First-principles data

formula  symmetry  functional  calculated maximum gap around the Fermi energy [eV]  calculated energy gap between occupied and unoccupied states [eV]
Ga3AlB11P15  P1  LDA  0.377  0.377